DFT results

MoSb2O6 (C2/m) by r2SCAN+rVV10 → cell volume V (Z = 4) 484.9 Å³
TaRu5Si4 (P4/mmm) by SCAN+rVV10 → cell volume V 127.6 Å³, number of formula units Z 1
WSeTe (P6̄m2) by SevenNet-l3i5+D3(BJ) (machine-learned potential) → cell volume V 132.4 Å³, number of formula units Z 2, volume per atom 22.07 Å³
intermetallic Ba₅Ag (P4/mmm) by r2SCAN meta-GGA → cell volume V 328.1 Å³, number of formula units Z 1, volume per atom 54.69 Å³